DFT results

PET-MAD, anharmonic (SCPH), on a structure that the potential relaxed and DFT didn't gives La₂Cu₃InP₄ in Pm, No. 6 (temperature: 300) a lowest static phonon frequency in the supercell at room temperature (SCPH, machine-learned potential) of 19 cm^-1, a lowest static phonon frequency among unit-cell-doubling modes at room temperature from SCPH using a machine-learning interatomic potential of 19 cm^-1, a lowest static optical phonon frequency at Γ, if that mode is polar (SCPH, ML potential, 300 K) of 41 cm^-1, a σ^A(300 K) from SCPH using an ML potential of 0.32, a vibrational contribution to the free energy at room temperature by SCPH with a machine-learned force field (MLFF) of -30.0 meV per atom and a SCPH stabilisation temperature with a machine-learned force field of 0.0 K.

PET-MAD, anharmonic (SCPH), on a structure that the potential relaxed and DFT didn't predicts that Cs₃RhClF₅ in Cm, No. 8 (temperature: 300) has a lowest static phonon frequency in the supercell at room temperature (SCPH, machine-learned potential) of 17 cm^-1, a lowest static phonon frequency among unit-cell-doubling modes at room temperature from SCPH using a machine-learning interatomic potential of 17 cm^-1, a lowest static optical phonon frequency at Γ, if that mode is polar (SCPH, ML potential, 300 K) of 48 cm^-1, an anharmonicity measure σ including zero-point motion at room temperature from SCPH with a machine-learned potential of 0.26, a vibrational contribution to the free energy at room temperature by SCPH with a machine-learned force field (MLFF) of -27.5 meV per atom and a SCPH stabilisation temperature with a machine-learned force field of 0.0 K.